DFT results

| Crystal | Space group | Method | Remark | Total spin moment per formula unit [μB] |
|---|---|---|---|---|
| La5Si3 (lanthanum silicide) | #140 | r²SCAN+rVV10 | - | 0.91 |
| CoRuPd2Si2 (cobalt ruthenium palladium silicide) | #115 | DFT (PBEsol) | another spin order may be lower | 1.50 |
| intermetallic Ta6W5Mn | #71 | r2SCAN meta-GGA | - | 0.00 |
| OsPdP2Se2 | #4 | DFT (PBEsol) | - | 0.00 |